DFT results

crystal & symmetry & method & magnetic moment per formula unit [μB] \\
\hline
calcium nickel arsenide CaNi$_{2}$As$_{2}$ & I4/mmm, No. 139 & r²SCAN & 0.00 \\